DFT results

compound & symmetry & functional & result \\
\hline
Mo5B6 & Cmmm & r2SCAN & volume of the conventional unit cell 216.7 Å³; number of formula units Z 2 \\
C$_{8}$H$_{14}$CuN$_{4}$O$_{8}$ & P2$_{1}$/c & r2SCAN+rVV10 & volume of the conventional unit cell (Z = 2) 623.0 Å³ \\
Zn$_{2}$InSbN$_{4}$ & I$\bar{4}$ & r2SCAN & volume of the conventional unit cell 216.0 Å³; number of atoms in the cell 16 \\
PbSn$_{2}$HgSe$_{4}$ & P2/m & PBEsol & volume of the conventional unit cell 207.5 Å³; number of atoms in the cell 8 \\
CoCuTe$_{3}$ & C2/m & rev-vdW-DF2 & volume of the conventional unit cell (Z = 4) 440.4 Å³ \\
L12 LaSn3 & Pm-3m & rev-vdW-DF2 & volume of the conventional unit cell 115.9 Å³; number of formula units Z 1 \\
MoAl & P4/nmm & OFR2 & volume of the conventional unit cell (4 atoms) 60.27 Å³; volume per atom 15.07 Å³ \\
hexagonal ZrP & P6$_{3}$/mmc & r2SCAN & volume of the conventional unit cell (8 atoms) 149.7 Å³; volume per atom 18.71 Å³ \\
KNa5As2 & Immm & HSE06 & volume of the conventional unit cell (16 atoms) 497.1 Å³ \\
SiSe$_{2}$ & Pa$\bar{3}$ & LDA & volume of the conventional unit cell (Z = 4) 227.0 Å³; volume per atom 18.91 Å³ \\
CuAl$_{3}$ & R$\bar{3}$m & SevenNet-l3i5 (machine-learned potential) & volume of the conventional unit cell (hexagonal axes, Z = 3) 179.7 Å³; volume per atom 14.97 Å³ \\
BaFeON & Cmce & r2SCAN & volume of the conventional unit cell (32 atoms) 521.0 Å³ \\